Computed values

At the r²SCAN+rVV10 level, KAmSe2 (space group R-3m) shows a theoretical full band gap of the gapped spin channel of 3.31 eV. At the r²SCAN level, SnAg4F10 (space group I4/m, tetragonal) shows a theoretical full band gap of the gapped spin channel of 2.40 eV.